{"formula": "monoclinic Al4In2P3As3", "sg": "#8", "xc": "DFT-PBE", "unit-cell volume [Å³]": 573.7, "number of atoms in the cell": 24}
{"formula": "cubic K2PbClF6", "sg": "#225", "xc": "PET-MAD-S 1.6 (machine-learned potential)", "cell volume V [Å³]": 848.2, "number of atoms in the cell": 40}
{"formula": "La3LuCu4O4", "sg": "I4mm", "xc": "DFT-PBEsol", "conventional cell volume (Z = 2) [Å³]": 437.4}
{"formula": "LaCuOS", "sg": "P4/nmm", "xc": "DFT-HSE06", "volume of the conventional unit cell (Z = 2) [Å³]": 135.8, "volume per atom [Å³]": 16.98}
{"formula": "WP2H", "sg": "R-3m", "xc": "r2SCAN+rVV10", "conventional cell volume (hexagonal axes, 24 atoms) [Å³]": 353.8}
{"formula": "hexagonal Ca3NBi", "sg": "#194", "xc": "PET-MAD-S 1.6 (machine-learned potential)", "unit cell volume [Å³]": 251.7, "number of atoms in the cell": 10}
{"formula": "orthorhombic PuBr3", "sg": "#63", "xc": "optPBE-vdW", "unit cell volume [Å³]": 492.3, "number of formula units Z": 4}
{"formula": "tetragonal SmSc2O4Cl", "sg": "#123", "xc": "DFT-HSE06", "cell volume [Å³]": 123.9, "number of formula units Z": 1}